First-principles data

Task: estimate the r2SCAN with the coupling to phonons result for orthorhombic TiNbB2 in Amm2.
Answer: electronic specific heat coefficient γ calculated with r2SCAN 5.07 mJ/(mol K²)